Simulation summary

Q: What does PBEsol+D3(BJ) give for Mg2CdZnS4 in P3m1 (P3m1 order with 10% unlike pairs) (remark: doubtful: it includes the strain energy of another functional's geometry)?
A: The relative energy vs. the P3m1 ordering with 20% heteroatomic pairs is -0.026 meV/atom.